First-principles data

formula; space group; case; method; remark; result
Bi6Hg2Mg4Ba3; No. 12; -; r²SCAN; -; "mass density 6.93 g/cc; E_hull (compound itself excluded from the hull) 40 meV/atom; E_coh 2.50 eV atom⁻¹; D(E_F) 0.02 per eV per atom"
Ti5Fe6Al; Immm; -; r²SCAN; -; "mean Bader basin volume V_Bader of Ti 9.2 Å³; mean Bader basin volume V_Bader of Fe 16.1 Å³; mean Bader basin volume V_Bader of Al 6.5 Å³"
NiTaHfSi3; No. 38; -; GGA-PBEsol; -; Debye temperature derived from elastic moduli 389.8 K
CoRu4WNb2; No. 12; -; GGA-PBEsol; -; density of electronic states g(E) within roughly 0.2 eV on either side of the Fermi level 1.079 states/eV per atom
LaZn3As3; P63/mmc; -; r²SCAN; -; CBM effective mass 0.50 m_0
Mg4Au3Ga; P4/mmm; -; r²SCAN; -; volume per atom 18 A^3/atom
Bi4La2O9; No. 5; -; r²SCAN; -; "minimum bismuth–oxygen bond distance d_min 2.10 Å; minimum lanthanum–oxygen bond distance d_min 2.45 Å"
Lu3Co; Pnma; -; r²SCAN; -; bulk modulus B 58 GPa
CaLaFeTiO6; Pc; -; r²SCAN+U; -; average spin moment per Fe atom including induced moments 5 μB
PuHCl3; No. 2; -; r²SCAN+rVV10 shifted to the HSE06 gap; -; "optical absorption edge at 1 μm⁻¹ (direct transitions only) 3.31 eV; computed absorption onset energy minus bandgap 0.08 eV; optical absorption edge at 10 μm⁻¹ (direct transitions only) 5.75 eV; coefficient of direct absorption for 589 nm light 0.00 per μm; ideal solar cell efficiency η (thickness L = 0.5 μm, direct absorption) 2.2 %"
FeLiSe4O10; No. 30; -; r²SCAN+U; -; "shear modulus μ 34.3 GPa; Young's modulus 85.8 GPa; Poisson ratio (ν) 0.25; mass density 4.24 g/cc; bulk modulus −V(∂P/∂V) 55.8 GPa; A^U 0.52"
BiSr4AsN; No. 63; -; r²SCAN+rVV10; -; "minimum strontium–nitrogen bond distance d_min 2.50 Å; minimum strontium–arsenic bond distance d_min 3.25 Å; minimum strontium–bismuth bond distance d_min 3.30 Å"
half-Heusler yttrium palladium bismuthide; No. 216; at a temperature of 600 K; r²SCAN; -; "median mean free path of heat carriers 23 nm; median phonon group velocity (heat-carrying modes) 2.0 km s⁻¹; median lifetime of heat-carrying phonons 8.3 ps"
WZr glass (atomic ratio W:Zr = 75:25); -; -; r²SCAN; "a learned potential made the glass; some cells are partly ordered"; "vibrational specific heat (harmonic, T = 500 K) 0.153 J/(g K); vibrational specific heat (harmonic, T = 600 K) 0.154 J/(g K)"
SnNiMg2; No. 194; -; r²SCAN; -; "ε″ (interband, 3 eV) 15; ε″ (interband, 5 eV) 6.9"
Ag2RaCl6; No. 71; -; GGA-PBEsol; without LO-TO splitting; highest-frequency Γ mode without LO–TO splitting 318 cm-1
C4H16Br6N2Sn; No. 58; -; r²SCAN+rVV10; -; "distance to the convex hull 61 meV/atom; E_coh 3.53 eV atom⁻¹; mass density 2.81 g/cc; formation energy with SOC -0.418 eV atom⁻¹"
MnNaPO5; No. 2; applied [001]–[010] shear of +1.5%; PET-OMat-S (machine-learned potential); -; "ΔE vs. the undeformed cell 0.226 meV/atom; shear stress σ_s 0.453 GPa"
Al4Ni2HfCa; No. 38; -; r²SCAN; -; "N_3d(E_F) of Ca in states/(eV·Ca atom) 0.35; N_5d(E_F) of Hf in states/(eV·Hf atom) 1.01; N_3d(E_F) of Ni in states/(eV·Ni atom) 0.32; N_3p(E_F) of Al in states/(eV·Al atom) 0.30"
ZrMn6Ge6; P6/mmm; -; r²SCAN; -; magnetic moment per atom 0.0 μB/atom
ordered Ga0.75Al0.25P0.5As0.5; No. 25; under an applied pressure of 0.5 GPa; r²SCAN; -; "a 3.928 Å; cell length b 3.928 Å; lattice constant c 11.09 Å; mass density 4.347 g/cc; mean nearest-neighbour (NN) spacing 2.390 Å; shortest Ga–X distance (X in the first shell) 2.375 Å"
NiFe3; No. 65; -; GGA-PBEsol; -; "Fermi-surface average of v_F 2.833 10⁵ m/s; spin polarization near E_F -6.31 %; G_Hill 61.66 GPa; aggregate Young's modulus Y (VRH) 166.6 GPa; max. atomic spin moment m_s 2.360 μB; energy difference ΔE with respect to the R-3m phase -12.43 meV/atom"
C24H36F3NO2; No. 1; -; r²SCAN+rVV10; -; ΔE_f -0.3 eV atom⁻¹
Nd(IO3)3; P21/c; F on O's site, site 4e at 0.13 0.6 0.49; r²SCAN with HSE06 band edges; further charges may be stable; "no-phonon line energy for hole trapping by the defect in charge state -1 2.63 eV; lattice reorganization energy λ (h⁺ capture, initial q = -1) 0.96 eV; mean phonon energy of the q → q + 1 hole-capture transition with q = -1 50 meV; lower-bound Huang-Rhys factor for capture of a hole by the defect with charge -1 19.4; classical nonradiative hole-trapping barrier (defect charge -1 before capture) 0.72 eV; luminescence peak if a centre of charge -1 captures a hole radiatively 1.67 eV"